First-principles data

Al3BN2P2 [P3m1]; r²SCAN; volume of the unit cell (8 atoms) 104.7 Å³
Co7W [Fm-3m, cubic]; r²SCAN; volume of the unit cell 356.8 Å³; number of atoms in the cell 32
Ge2Nb3 [P4/mbm, tetragonal]; r²SCAN; cell volume 167.3 Å³; number of formula units Z 2
NZr2 [P-31m, trigonal]; r²SCAN; volume of the conventional unit cell 144.1 Å³; number of formula units Z 3
D022 Al3Nb; SevenNet-l3i5 (machine-learned potential); conventional cell volume 128.3 Å³; number of formula units Z 2
Sr2Rh3Zn [R-3m]; r²SCAN; cell volume (hexagonal axes) 343.3 Å³; number of formula units Z 3
CrMnS2 [P-4m2, tetragonal]; r²SCAN; cell volume 82.28 Å³; number of atoms in the cell 4
Na [Im-3m]; r²SCAN; unit cell volume (2 atoms) 75.31 Å³; volume per atom 37.65 Å³
O6SnSr2Ti [Amm2, orthorhombic]; SevenNet-l3i5 (machine-learned potential); cell volume 264.1 Å³; number of formula units Z 2
HgPbSe [P4/nmm, tetragonal]; GGA-PBEsol; unit cell volume 164.8 Å³; number of formula units Z 2
AsNb5P5Ta [Cm, monoclinic]; PET-MAD-S 1.6 (machine-learned potential); cell volume V (Z = 2) 388.6 Å³; volume per atom 16.19 Å³
LiNbSTe [R3m, rhombohedral]; r²SCAN; cell volume V (hexagonal axes) 231.1 Å³; number of formula units Z 3
ClHfS2Tl [P21/m, monoclinic]; r²SCAN; unit cell volume 266.4 Å³; number of atoms in the cell 10
Ga-III [I4/mmm]; r2SCAN-L; unit cell volume 36.82 Å³; number of atoms in the cell 2
Ag2FBr [Pmmn]; GGA-PBE; volume of the unit cell 159.8 Å³; number of formula units Z 2
Ga2AsSb [P-4m2]; PET-MAD-S 1.6 (machine-learned potential); unit cell volume 84.68 Å³; number of formula units Z 1; volume per atom 21.17 Å³
rhombohedral AlLaO3; r²SCAN; unit cell volume (hexagonal axes) 326.4 Å³; number of formula units Z 6
AlCHfNb [P63mc, hexagonal]; DFT-LDA; volume of the unit cell 119.3 Å³; number of atoms in the cell 8
MgMn5O8 [C2, monoclinic]; PBE+U; cell volume V 324.0 Å³; number of atoms in the cell 28
Ir5Sn7 [I4mm]; vdW-DF; volume of the conventional unit cell (Z = 2) 523.4 Å³
Mn2B [I4/mcm]; r²SCAN; unit cell volume 102.6 Å³; number of atoms in the cell 12
Rb2Pm2HfSe6 [C2/m]; r2SCAN+rVV10; unit-cell volume 710.4 Å³; number of formula units Z 2
Cl2CuLi [P3m1, trigonal]; GGA-PBE; unit cell volume (4 atoms) 81.62 Å³
HfZr2TiN2 [Amm2]; GGA-PBEsol; unit cell volume 175.7 Å³; number of atoms in the cell 12